DFT results

compound  space group  functional  remark  formation energy [eV/atom]
Y2IrAuGa4  Amm2  r2SCAN  -  -0.8
CrRu₂Ir  P4/mmm  r2SCAN  -  0.0
Ca₃Ru  R3̄m  r2SCAN  -  0.1
Ca2Hf3ZrIr4  C222  r2SCAN  -  -0.9
Pd(IO3)2  Pbca  PBE  -  -0.3
Rb₃Sb₂Br₉  P3̄m1  AM05  -  -1.1
ScCuSn  P6₃mc  LDA  doubtful: it includes the strain energy of another functional's geometry  -0.6
TaNb₂Sn₃Se₆  P6̄2m  MACE-MPA-0 (machine-learned potential)  -  -0.7
Ti4MoAl  P3m1  PBEsol  -  -0.2
Nb₆CN₅  R32  PBEsol  -  -1.2
ZnBeS₂  Cm  r2SCAN  -  -1.1
ordered Cd₀.₅Hg₀.₂₅Zn₀.₂₅Te  Pm  r2SCAN  -  -0.5
Ca2SnMg2Se5  I4mm  r2SCAN-L  doubtful: it includes the strain energy of another functional's geometry  -1.5
quadruple perovskite SrCu₃Fe₄O₁₂  -  r2SCAN  -  -1.4
In₃S₄  Fd3̄m  r2SCAN+rVV10  -  -0.7
Y₈C₃NSe₃  R3̄m  r2SCAN  -  -1.4